We ran r2SCAN on tetragonal IrLaGeSi2 (I4mm, tetragonal) and found that its K0 is 123 GPa.
We ran r2SCAN+rVV10 on triclinic C8H21NO4S (P-1, triclinic) and found that its E(VB) − E(VB−1) is 0.05 eV.
When K substituting for Ba in tetragonal PtLa2BaO5 (P4/mbm, tetragonal) (in the growth that favours it most) is calculated with r2SCAN with HSE06 band edges (remark: further charges may be stable), the charge-state -1 formation energy (EF at the VB maximum) is 0.83 eV.
When the (110) orthorhombic AlGd surface (Cmcm, orthorhombic) (Gd termination above Al) is calculated with r2SCAN, the tensile surface stress τ averaged over in-plane directions is 0.8 N/m.
When Ru substituting for Ta in cubic TaKO3 (1 in 8) is calculated with r2SCAN+D3(BJ), the M_tot per cell is 3 μB and the largest atomic spin magnetic moment is 1.678 μB.
When F-43m InSb(110) on Pnma Mg2SiO4(010) is calculated with r2SCAN+rVV10 with HSE06 band edges, the VBO (InSb − Mg2SiO4) is 3.48 eV and the CBO (InSb − Mg2SiO4) is -3.21 eV.
When a nanosheet of monoclinic TaSn2TiS8 (P2/m, monoclinic) (2 layers) is calculated with optPBE-vdW (remark: doubtful: the cells may differ in a second way, such as a distortion that only some of them made, so their differences needn't come from the stated change), the energy of cleavage is 0.32 J/m^2.
When tetragonal La2BaS4 (I-42d, tetragonal) (at 600 K) is calculated with r2SCAN+rVV10, the frequency ω at which the normalized cumulative κL reaches 50% is 40 cm-1 and the frequency ω at which the normalized cumulative κL reaches 90% is 109 cm-1.
When tetragonal Au3AgCu2 (P4/mmm, tetragonal) is calculated with r2SCAN, the CIELAB lightness is 84, the redness (a*) is 6, the b* coordinate in CIELAB colour space is 12 and the C* (CIELAB color) is 13.
When monoclinic BaBOF3 (P21/c, monoclinic) is calculated with r2SCAN, the Raman shift Δν̃ of the most intense peak is 247 cm-1, the percent area of the most intense Raman band is 15, the differential Raman cross section per unit volume of the strongest line is 7.7 ×10⁻⁹ per cm per sr, the sum of the scattering efficiencies of all Raman lines is 52 ×10⁻⁹ per cm per sr and the average electronic dielectric constant is 2.42.
We ran r2SCAN on the (102) orthorhombic UCrO4 surface (Pbcn, orthorhombic) and found that its surface energy is 1.49 J/m^2.
When cristobalite-type BAsO4 (-1.2% biaxial strain in the (110) plane) is calculated with HSE06, the calculated direct band gap is 7.315 eV, the strain energy per atom is 1.785 meV/atom and the mean in-plane stress (negative in compression) is -1.649 GPa.